With r²SCAN+rVV10, we obtain for C8H14N4O4 in P-1 a unit cell volume (Z = 2) of 521.4 Å³.
Calculations on Ag2CoCu in P4/mmm, No. 123 with BEEF-vdW yield a unit-cell volume (Z = 1) of 60.94 Å³ and a volume per atom of 15.24 Å³.
Calculations on Ga2GeSn5Ti4 in Cm, No. 8 with r²SCAN yield a volume of the unit cell of 459.3 Å³ and a number of formula units Z of 2.
Calculations on MgPbSe2 in R-3m with GGA-PBEsol yield a cell volume V (hexagonal axes) of 291.7 Å³ and a number of formula units Z of 3.
Calculations on GeSeSnTe in Pm, No. 6 with r²SCAN+rVV10 yield a conventional cell volume of 223.7 Å³ and a number of formula units Z of 2.
Calculations on SrLaFe2O6 in R32 with GGA-PBEsol yield a conventional cell volume (hexagonal axes, Z = 3) of 330.3 Å³.
Calculations on D1a MoNi4 with MACE-MPA-0 (machine-learned potential) yield a unit cell volume of 117.7 Å³ and a number of formula units Z of 2.
With r²SCAN, we obtain for BiBr2O2Y in P21/m, No. 11 a conventional cell volume of 258.7 Å³ and a number of formula units Z of 2.
Calculations on NaS2Sm in R-3m, No. 166 with r²SCAN yield a volume of the conventional unit cell (hexagonal axes, 12 atoms) of 284.6 Å³.
Calculations on Al3Cu2Sr in P6/mmm, No. 191 with GGA-PBEsol yield a volume of the conventional unit cell of 106.0 Å³ and a number of formula units Z of 1.
With MACE-MPA-0 (machine-learned potential), we obtain for ZrV in Cmmm (remark: not the ground state) a volume of the conventional unit cell of 73.24 Å³ and a number of atoms in the cell of 4.
Calculations on CHf2O in R-3m, No. 166 with GGA-PBEsol yield a unit cell volume (hexagonal axes, Z = 3) of 143.7 Å³.
Calculations on AlFe2 in I4/mmm, No. 139 with HSE (remark: doubtful: it relaxed to a cell whose proportions differ from the given one's by over 8%) yield a volume of the conventional unit cell (Z = 2) of 77.85 Å³.
With optB88-vdW, we obtain for AlGa2LuS6 in R3, No. 146 a cell volume (hexagonal axes, 30 atoms) of 611.4 Å³.
Calculations on orthorhombic BaCl2 in Pnma, No. 62 with PET-OMat-S+D3(BJ) (machine-learned potential) yield a unit cell volume (Z = 4) of 353.4 Å³.
With optPBE-vdW, we obtain for Mg2SiO4 in Fd-3m a conventional cell volume (Z = 8) of 539.6 Å³.
Calculations on CFKO3Sr in P-6m2, No. 187 with GGA-PBEsol yield a cell volume V (Z = 1) of 110.5 Å³.
Calculations on NbO4W in Cmmm, No. 65 with GGA-PBEsol yield a unit-cell volume (12 atoms) of 136.0 Å³.
With r²SCAN, we obtain for ordered Hf0.5Zr0.5SiO4 in Pm, No. 6 a unit cell volume (12 atoms) of 128.3 Å³ and a volume per atom of 10.69 Å³.
With r²SCAN, we obtain for CuGaSe2 in P4/mmm, No. 123 a volume of the unit cell of 73.25 Å³, a number of formula units Z of 1 and a volume per atom of 18.31 Å³.
With r²SCAN, we obtain for Hf2O in Pnnm a unit cell volume of 90.90 Å³ and a number of formula units Z of 2.
With r²SCAN, we obtain for NiPdZn10 in C2/m, No. 12 a cell volume V of 323.1 Å³ and a number of formula units Z of 2.
With SevenNet-0 (machine-learned potential), we obtain for Sc2OSSe in P63mc a unit cell volume of 181.8 Å³, a number of atoms in the cell of 10 and a volume per atom of 18.18 Å³.
With DFT-LDA, we obtain for wurtzite AsIn in P63mc, No. 186 a unit cell volume of 109.3 Å³ and a number of atoms in the cell of 4.
With PET-OMat-S (machine-learned potential), we obtain for rock-salt PY in Fm-3m, No. 225 a volume of the unit cell (8 atoms) of 182.5 Å³ and a volume per atom of 22.81 Å³.
With HSE06+D3, we obtain for C16H12N8O2 in P-1 a unit cell volume of 373.8 Å³, a number of formula units Z of 1 and a volume per atom of 9.838 Å³.
With r²SCAN, we obtain for InNb6S8 in P-3 a unit cell volume of 275.1 Å³ and a number of formula units Z of 1.
Calculations on Pd2Ti3W in Cmmm, No. 65 with r²SCAN yield a volume of the unit cell of 187.2 Å³ and a number of atoms in the cell of 12.
With PBE+rVV10L, we obtain for MoS2Te2W in P3m1, No. 156 a unit cell volume of 128.1 Å³ and a number of formula units Z of 1.
Calculations on La2NiHfO6 in R-3 with r²SCAN (remark: not the ground state) yield a unit cell volume (hexagonal axes) of 388.2 Å³, a number of formula units Z of 3 and a volume per atom of 12.94 Å³.
With HSE, we obtain for BGaV2 in P63/mmc, No. 194 a unit cell volume of 97.31 Å³ and a number of formula units Z of 2.
With HSE, we obtain for HfMoN2 in Pnma a volume of the unit cell of 171.4 Å³ and a number of formula units Z of 4.